DFT results

With DFT-r2SCAN, we obtain for TaSi (P2/c) a crystallographic density Dx of 11.34 g/cm³, an energy relative to the most stable decomposition products of 97 meV/atom, a cohesive energy per atom of 6.79 eV/atom and a DOS(EF) of 0.44 per eV per atom.
With DFT-r2SCAN, we obtain for LaYC3 (I213) a crystallographic density Dx of 5.62 g/cm³.
Calculations on SrRhO6Br (P312, no. 149) with DFT-HSE06 yield a crystallographic density Dx of 5.137 g/cm³, a length of lattice vector a of 5.040 Å and a lattice parameter c of 5.383 Å.
Calculations on lithium scandate (I41/amd, no. 141) with DFT-r2SCAN yield a crystallographic density Dx of 3.44 g/cm³, an energy relative to the most stable decomposition products of -67 meV/atom and a cohesive energy per atom of 6.07 eV/atom.